First-principles data

r2SCAN+rVV10 run on MgSbS2Br (C2/m) finished: theoretical band gap = 2.18 eV